Simulation summary

When PtPdGeSi in P21 is calculated with DFT (PBE), the unit cell volume is 134.2 Å³, the number of atoms in the cell is 8 and the volume per atom is 16.77 Å³.
We ran r2SCAN meta-GGA on TlPbErO3 in Pnma, No. 62 and found that its unit cell volume (24 atoms) is 429.4 Å³.
We ran r2SCAN meta-GGA on Ca4Ni5Si10 in Immm and found that its unit cell volume (38 atoms) is 608.4 Å³ and its volume per atom is 16.01 Å³.
When W2Co3Cu in R-3m, No. 166 is calculated with HSE06 hybrid DFT, the unit cell volume (hexagonal axes, Z = 3) is 228.3 Å³.
We ran DFT (PBEsol) on MoSi2C3 in P3m1, No. 156 and found that its unit cell volume is 133.4 Å³, its number of formula units Z is 2 and its volume per atom is 11.12 Å³.
We ran r2SCAN+rVV10 on n-decane (C10H22) and found that its unit cell volume (Z = 1) is 232.0 Å³ and its volume per atom is 7.250 Å³.
We ran DFT (PBEsol) on CuGaSeTe in I2_12_12_1, No. 24 and found that its unit cell volume (16 atoms) is 385.1 Å³.
When SrWF6 in P312, No. 149 is calculated with BEEF-vdW, the unit cell volume (Z = 1) is 143.0 Å³.
We ran r2SCAN+rVV10 on NaAg3TiTe4 in P-43m, No. 215 and found that its unit cell volume is 278.8 Å³, its number of formula units Z is 1 and its volume per atom is 30.98 Å³.
When In2BNP2 in Cm, No. 8 is calculated with MACE-MPA-0 (machine-learned potential), the unit cell volume is 207.9 Å³ and the number of formula units Z is 2.
When MgZnCdSnSe4 in I-4, No. 82 is calculated with DFT-LDA, the unit cell volume (Z = 2) is 445.3 Å³.
When Ta2Cr2TiC5 in I4/mmm, No. 139 is calculated with DFT (PBEsol), the unit cell volume (Z = 2) is 198.8 Å³.
We ran r2SCAN meta-GGA on Hf2ZrTiN4 in C2/m, No. 12 and found that its unit cell volume is 179.8 Å³ and its number of atoms in the cell is 16.
We ran PET-OMAD-S (machine-learned potential) on LaPO3 in R3m and found that its unit cell volume (hexagonal axes, Z = 3) is 237.1 Å³.
We ran DFT (PBE) on TiWMoNi in F-43m, No. 216 and found that its unit cell volume is 236.3 Å³ and its number of formula units Z is 4.
When NiAs-type SnCu is calculated with DFT (PBE), the unit cell volume is 77.50 Å³ and the number of formula units Z is 2.
When Ba3Ta2Se9 in P2_1/c, No. 14 is calculated with AM05, the unit cell volume is 1586 Å³ and the number of atoms in the cell is 56.
We ran r2SCAN+rVV10 on Ba2PbPuS5 in Cmc2_1, No. 36 and found that its unit cell volume is 1003 Å³, its number of formula units Z is 4 and its volume per atom is 27.85 Å³.
When C11H20N2O3 in P1 is calculated with r2SCAN+D4 (remark: doubtful: the cell isn't fully relaxed), the unit cell volume (36 atoms) is 294.7 Å³.
When ZnVO3 in C2/c, No. 15 is calculated with r2SCAN+U, the unit cell volume is 431.6 Å³ and the number of formula units Z is 8.
We ran PBE+D3(BJ) on MoSSe in P-6m2, No. 187 and found that its unit cell volume (Z = 2) is 110.6 Å³.
We ran HSE12 on Au7CdInGa2 in C2, No. 5 and found that its unit cell volume is 418.1 Å³ and its number of atoms in the cell is 22.
When Pb4As2O in I4/mmm, No. 139 is calculated with DFT (PBEsol), the unit cell volume (Z = 2) is 354.4 Å³.
When Sc2Hf3Fe in P6_3/mmc, No. 194 is calculated with r2SCAN meta-GGA, the unit cell volume (12 atoms) is 250.5 Å³.
When hexagonal Na3Sb in P63/mmc is calculated with DFT (PBE), the unit cell volume is 237.6 Å³ and the number of atoms in the cell is 8.
We ran r2SCAN+rVV10 on Na3AlTe3 in Cmc2_1, No. 36 and found that its unit cell volume (28 atoms) is 905.2 Å³.
When Li4IrO5 in I4/m, No. 87 is calculated with r2SCAN meta-GGA, the unit cell volume (Z = 2) is 170.0 Å³.
When W8Pd in I4/mmm is calculated with DFT (PBEsol), the unit cell volume is 281.9 Å³ and the number of formula units Z is 2.
When Ta3Pd2 in I4/mmm is calculated with DFT (PBEsol), the unit cell volume is 163.7 Å³ and the number of atoms in the cell is 10.
When α-cristobalite SiO2 is calculated with MACE-MPA-0 (machine-learned potential), the unit cell volume (Z = 4) is 186.1 Å³.
When Pb6SSe4Te in P-6m2, No. 187 is calculated with MACE-MPA-0 (machine-learned potential), the unit cell volume (12 atoms) is 452.4 Å³.
We ran r2SCAN+rVV10 on Cu19Sn20I in R-3m, No. 166 and found that its unit cell volume (hexagonal axes) is 2296 Å³ and its number of atoms in the cell is 120.